| Crystal | Space group | System | Method | Result |
|---|---|---|---|---|
| Bi<sub>4</sub>SnIn<sub>2</sub>Ba<sub>2</sub> | C2/m | - | r2SCAN+rVV10 | calculated band gap including spin-orbit coupling 0.00 eV |
| Bi<sub>2</sub>AsTe | R-3m | - | PBEsol + SOC | superconducting gap parameter Δ 0.63 meV; superconducting gap spread 36 %; London magnetic penetration depth 43 nm; superconducting coherence length 170 nm; phonon-enhanced Sommerfeld coefficient 8.8 mJ/(K² mol of formula units); N_↑(E<sub>F</sub>) + N_↓(E<sub>F</sub>) 0.50 per eV per atom |
| PbFe(TeO3)2 | C2/c | - | r2SCAN+U+rVV10 | V<sub>zz</sub>(Pb) -8.18 ×10²¹ V/m²; asymmetry parameter of the electric field gradient at Pb 0.57; V<sub>zz</sub>(Fe) 8.79 ×10²¹ V/m²; asymmetry parameter of the electric field gradient at Fe 0.94; V<sub>zz</sub>(Te) -45.3 ×10²¹ V/m²; asymmetry parameter of the electric field gradient at Te 0.16 |
| GaAs (gallium monoarsenide) | - | vacant arsenic site neighboring a magnesium-on-gallium substitution | HSE06 | metastable (+/2+) thermodynamic transition level above the valence band edge 0.34 eV; metastable (+/2+) thermodynamic transition level below the conduction band edge 1.01 eV; metastable (0/+) thermodynamic transition level above the valence band edge 0.00 eV; metastable (0/+) thermodynamic transition level below the conduction band edge 1.35 eV |
| Zn<sub>4</sub>Ag<sub>3</sub>Ca<sub>2</sub> | Fmmm | - | r²SCAN | imaginary part of the interband dielectric function at 3 eV 4.2; imaginary part of the interband dielectric function at 5 eV 3.4 |
| LaBi5O9 | Cm | - | HSE06 | high-frequency dielectric constant 5.66; real part of the refractive index 2.38; birefringence Δn 0.069; R (below E<sub>g</sub>) 0.167; electronic polarizability α<sub>e</sub> 35.8 Å³ per formula unit |
| SmBi3O4Cl4 | P4mm | (001) surface | r²SCAN | γ<sub>surf</sub> 0.15 J/m2 |
| Nb<sub>2</sub>CuSb<sub>3</sub> | P-4m2 | - | optB88-vdW | single-crystal elastic constant C33 209.1 GPa; single-crystal elastic constant C44 70.95 GPa; ν<sub>VRH</sub> 0.248; v<sub>L</sub> (polycrystal) 5.024 km s⁻¹; aggregate shear-wave velocity V<sub>S</sub> 2.908 km s⁻¹; θ<sub>D</sub>^el 350.8 K |